DFT results

[DFT-r2SCAN] Ti2ReOs [Fm-3m], 189Os Mössbauer effect: δ(Os) relative to the ¹⁸⁹Ir source = -1.20 mm/s, osmium nuclear quadrupole coupling e²Qq = 0.00 mm/s